{"formula": "rhombohedral AlLu3O6", "sg": "R-3", "xc": "DFT-HSE06", "unit-cell volume (hexagonal axes, Z = 6) [Å³]": 745.8, "volume per atom [Å³]": 12.43}
{"formula": "tetragonal GdTe2", "sg": "P4/nmm", "xc": "DFT-PBEsol", "cell volume (6 atoms) [Å³]": 170.3}
{"formula": "rhombohedral Mo3Cr3Si2", "sg": "R-3", "xc": "DFT-PBEsol", "unit cell volume (hexagonal axes) [Å³]": 614.6, "number of formula units Z": 6, "volume per atom [Å³]": 12.80}
{"formula": "tetragonal TiLaO2S", "sg": "P4/mmm", "xc": "DFT-PBE", "cell volume (5 atoms) [Å³]": 76.91, "volume per atom [Å³]": 15.38}
{"formula": "cubic GaAuHf", "sg": "F-43m", "xc": "DFT-HSE06", "conventional cell volume [Å³]": 242.3, "number of formula units Z": 4}
{"formula": "rhombohedral Bi2Te3", "sg": "R-3m", "xc": "DFT (LDA)", "unit cell volume (hexagonal axes, 15 atoms) [Å³]": 492.5}
{"formula": "Ta2Ni3Se8", "sg": "Pbam", "xc": "DFT-r2SCAN", "cell volume V [Å³]": 561.6, "number of atoms in the cell": 26}
{"formula": "trigonal Al2Ca2Te5", "sg": "P-3m1", "xc": "HSE06+D3", "volume of the unit cell [Å³]": 296.7, "number of formula units Z": 1}
{"formula": "cubic SnCoMnTi", "sg": "F-43m", "xc": "r2SCAN+rVV10", "unit cell volume (Z = 4) [Å³]": 216.6}
{"formula": "rhombohedral GeSiC2", "sg": "R3m", "xc": "PET-MAD-S 1.6 (machine-learned potential)", "conventional cell volume (hexagonal axes) [Å³]": 133.6, "number of formula units Z": 3, "volume per atom [Å³]": 11.13}
{"formula": "tetragonal NiPt2CoFe4", "sg": "P4mm", "xc": "MACE-MPA-0 (machine-learned potential)", "unit-cell volume (8 atoms) [Å³]": 103.4}
{"formula": "monoclinic TiSrF6", "sg": "P2/c", "xc": "DFT-r2SCAN", "volume of the conventional unit cell (Z = 2) [Å³]": 224.0, "volume per atom [Å³]": 14.00}
{"formula": "Y2H5Cl", "sg": "R3m", "xc": "r2SCAN+D4", "conventional cell volume (hexagonal axes, 24 atoms) [Å³]": 291.4, "volume per atom [Å³]": 12.14}
{"formula": "cubic CdPb3F8", "sg": "Pm-3m", "xc": "DFT-r2SCAN", "unit cell volume [Å³]": 193.3, "number of formula units Z": 1, "volume per atom [Å³]": 16.11}
{"formula": "orthorhombic Co5Cr2Ta", "sg": "Cmmm", "xc": "DFT-r2SCAN", "volume of the unit cell (Z = 2) [Å³]": 180.4, "volume per atom [Å³]": 11.27}
{"formula": "cubic LiBa", "sg": "Pm-3m", "xc": "BLYP", "cell volume V (Z = 1) [Å³]": 84.16, "volume per atom [Å³]": 42.08}
{"formula": "rock salt BaTe", "xc": "DFT-HSE06", "cell volume V (Z = 4) [Å³]": 348.8, "volume per atom [Å³]": 43.60}
{"formula": "tetragonal Ga2AgAsSe2", "sg": "I-4m2", "xc": "r2SCAN+rVV10", "unit cell volume [Å³]": 286.4, "number of atoms in the cell": 12, "volume per atom [Å³]": 23.87}
{"formula": "cubic InNaRbKF6", "sg": "F-43m", "xc": "N12-SX", "unit cell volume [Å³]": 646.1, "number of atoms in the cell": 40, "volume per atom [Å³]": 16.15}
{"formula": "rhombohedral AgScSSe", "sg": "R3m", "xc": "DFT-HSE06", "cell volume (hexagonal axes, 12 atoms) [Å³]": 270.1, "volume per atom [Å³]": 22.51}
{"formula": "NbVFe", "sg": "Imma", "xc": "rMS-RPBEl", "conventional cell volume [Å³]": 165.2, "number of formula units Z": 4, "volume per atom [Å³]": 13.76}
{"formula": "trigonal In3CdAsSe4", "sg": "P3m1", "xc": "r2SCAN+rVV10", "cell volume (Z = 1) [Å³]": 251.5, "volume per atom [Å³]": 27.95}
{"formula": "tetragonal Ge2C", "sg": "I-4m2", "xc": "PET-OMAD-S (machine-learned potential)", "volume of the conventional unit cell (12 atoms) [Å³]": 179.5, "volume per atom [Å³]": 14.96}
{"formula": "orthorhombic Mg4CdS2Se3", "sg": "Imm2", "xc": "mBEEF", "unit cell volume [Å³]": 504.3, "number of atoms in the cell": 20}